DFT results

D024 TiNi3; r2SCAN+rVV10; conventional cell volume (Z = 4) 180.5 Å³; volume per atom 11.28 Å³
SnS2 [Fd-3m]; PET-OMat-S (machine-learned potential); conventional cell volume (Z = 16) 1163 Å³
WMnIr2 [P4/mmm]; r2SCAN meta-GGA; conventional cell volume (8 atoms) 114.8 Å³
FeCoPtRh [Pmmm]; DFT-LDA; conventional cell volume 49.36 Å³; number of atoms in the cell 4
Ag2InGaTeSe3 [P1]; MACE-MPA-0 (machine-learned potential); conventional cell volume 230.9 Å³; number of formula units Z 1; volume per atom 28.87 Å³
HfCu2Si2 [I4/mmm]; DFT (PBEsol); conventional cell volume 138.7 Å³; number of formula units Z 2; volume per atom 13.87 Å³
Mg3STe2 [Imm2]; PET-MAD-S 1.6 (machine-learned potential); conventional cell volume 354.6 Å³; number of formula units Z 2; volume per atom 29.55 Å³
CrN [I4/mmm]; optB86b-vdW; conventional cell volume (Z = 2) 34.84 Å³; volume per atom 8.710 Å³
MgGeBi2 [R-3m]; r2SCAN+rVV10; conventional cell volume (hexagonal axes, 12 atoms) 323.3 Å³
Pt4SSe4Te3 [Pm]; BEEF-vdW; conventional cell volume 293.2 Å³; number of atoms in the cell 12
Sr2ZrTiO6 [I4/m]; DFT (PBE); conventional cell volume 263.5 Å³; number of formula units Z 2; volume per atom 13.17 Å³
Na2SrCdCl6 [Fm-3m]; optB88-vdW; conventional cell volume 1258 Å³; number of atoms in the cell 40
In2B4N3P3 [Amm2]; PET-OMAD-S+D3(BJ) (machine-learned potential); conventional cell volume 341.0 Å³; number of formula units Z 2
GeScBiTe4 [I-4m2]; PET-OMat-S (machine-learned potential); conventional cell volume (Z = 2) 451.4 Å³
HfFe5S6 [P-31m]; PET-OMat-S (machine-learned potential) (remark: not the ground state); conventional cell volume (Z = 1) 169.5 Å³; volume per atom 14.13 Å³
Rb2HgF4 [I4/mmm]; HSE06 hybrid DFT; conventional cell volume 294.7 Å³; number of atoms in the cell 14
SrMnGa2O6 [P42/mmc]; r2SCAN+U; conventional cell volume (20 atoms) 245.8 Å³
Ti4ZrCu [P4/mmm]; r2SCAN meta-GGA; conventional cell volume (6 atoms) 103.4 Å³; volume per atom 17.24 Å³
La5Gd3O12 [P1]; r2SCAN meta-GGA; conventional cell volume (40 atoms) 694.8 Å³; volume per atom 17.37 Å³
Mn2CrGeS6 [R3]; SevenNet-0 (machine-learned potential); conventional cell volume (hexagonal axes) 531.5 Å³; number of formula units Z 3; volume per atom 17.72 Å³
AgAu2Sn [F-43m]; DFT (PBEsol); conventional cell volume 298.3 Å³; number of atoms in the cell 16; volume per atom 18.65 Å³
LiTi2I6 [P-1]; r2SCAN+U+rVV10; conventional cell volume 609.7 Å³; number of formula units Z 2
Pb2Sn2S3Se [R-3m]; DFT (PBEsol); conventional cell volume (hexagonal axes) 607.7 Å³; number of atoms in the cell 24; volume per atom 25.32 Å³
In2PSb [P4/mmm]; r2SCAN meta-GGA; conventional cell volume 99.01 Å³; number of formula units Z 1; volume per atom 24.75 Å³
Au3Pd4Sn2 [P-3m1]; SCAN; conventional cell volume 178.0 Å³; number of formula units Z 1
SiGeS2Se2 [P1]; r2SCAN meta-GGA; conventional cell volume 152.3 Å³; number of atoms in the cell 6
PdNi7Si8 [Cm]; MACE-MPA-0 (machine-learned potential); conventional cell volume 397.5 Å³; number of atoms in the cell 32; volume per atom 12.42 Å³
alpha-Ti3AlC2; r2SCAN meta-GGA; conventional cell volume 152.0 Å³; number of atoms in the cell 12
PbCdSn2S4 [C2/m]; PET-OMat-S (machine-learned potential); conventional cell volume 398.4 Å³; number of atoms in the cell 16; volume per atom 24.90 Å³
sulvanite-type Cu3NbSe4; r2SCAN+rVV10; conventional cell volume (8 atoms) 176.7 Å³
MgGaScSe2Te2 [C2]; PET-MAD-S 1.6 (machine-learned potential); conventional cell volume 432.3 Å³; number of formula units Z 2
Ag3BiS2Cl2 [R-3m]; r2SCAN+rVV10; conventional cell volume (hexagonal axes, Z = 3) 511.2 Å³; volume per atom 21.30 Å³